{"compound": "Fe5B2", "space_group": "Cmmm", "system": "interstitial Zn", "method": "r²SCAN", "remark": "with one B atom pushed out of its site, with the framework broken", "binding energy for single-Zn insertion [eV]": -4.19}